Within DFT-HSE06, Ta$_4$Co$_7$Ag [R$\bar{3}$m, No. 166] (-1% uniaxial strain along [1-100]) is found to have a density of states within about 0.4 eV of the Fermi level of 0.525 states/eV per atom, a spin polarisation near the Fermi level of 12.25 % and a largest spin moment on one atom of 2.102 μB.